At the r2SCAN+rVV10 level, 237Np Mössbauer spectroscopy of monoclinic BaPdNpTe₃ [No. 11] shows a Np Mössbauer isomer shift with respect to NpAl₂ of 23 mm/s.

At the r2SCAN+rVV10 level, the 237Np Mössbauer spectrum of Rb4NpSe5 [I4] shows a Np Mössbauer isomer shift with respect to NpAl₂ of -18 mm/s.

At the r2SCAN+rVV10 level, 237Np Mössbauer spectroscopy of monoclinic Rb₃Ba₂NpTe₆ [No. 12] shows a Np Mössbauer isomer shift with respect to NpAl₂ of 0.00 mm/s.